DFT results

ScAlSi [I4/mmm]
functional: r²SCAN
ΔE_f: -0.61 eV per atom

GeSbTe3, P_Sb in a sheet, substituted fraction x = 1/8
functional: HSE06
remark: doubtful: it includes the strain energy of another functional's geometry
substitutional energy: 0.91 eV

cubic strontium yttrium ruthenium oxide (Sr2YRuO6) [Fm-3m]
functional: r²SCAN
E_hull: 38 meV/atom
cohesive energy of the solid: 5.80 eV per atom
ρ: 5.51 g/cm^3

tetragonal lanthanum tin oxide (La4Sn2O) [I4/mmm]
functional: r²SCAN
remark: metallic, and in good metals electrons carry most of the heat
K/μ: 2.05
speed of sound (longitudinal): 4.01 km s⁻¹
v_t: 2.18 km s⁻¹
average acoustic velocity: 2.43 km s⁻¹
Debye temperature θ_D: 233 K
κ_L,min: 0.48 W m-1 K-1

monoclinic nickel iridium telluride (NiIrTe4) [P2/m]
functional: r2SCAN+rVV10
principal EFG component V_zz at the Ni site: 1.76 ×10²¹ V/m²
EFG asymmetry (Ni): 0.44
absolute value of the nuclear quadrupole coupling constant of nickel: 6.89 MHz
max. NQR freq. (Ni): 3.55 MHz

Ti4TaRe [C2/m]
functional: PBEsol+DMFT at 600 K with a fixed double counting
magnetic-ion share of the DMFT DOS at the gap edge where that share is smaller (0 if gapless or if a wide band sets the gap): 0.00 %

cubic La7Zn intermetallic [Fm-3m]
functional: r²SCAN
bulk modulus B: 28 GPa

amorphous As39Te61
functional: r2SCAN+rVV10
remark: a learned potential made the glass
constant-volume specific heat (harmonic approximation, 100 K): 0.184 kJ/(kg K)
constant-volume specific heat (harmonic approximation, 150 K): 0.208 kJ/(kg K)
constant-volume specific heat (harmonic approximation, 200 K): 0.218 kJ/(kg K)
constant-volume specific heat (harmonic approximation, 250 K): 0.223 kJ/(kg K)
constant-volume specific heat (harmonic approximation, 300 K): 0.226 kJ/(kg K)
constant-volume specific heat (harmonic approximation, 400 K): 0.229 kJ/(kg K)